We ran r2SCAN+rVV10 on I41/amd HfSiO4(101) on monolayer MoS2 (remark: an idealized interface; this method failed its lab check) and found that its relaxed-ion interfacial 1/C is 5.2 m²/F and its interface contribution to EOT (relaxed ions) is 1.8 Å.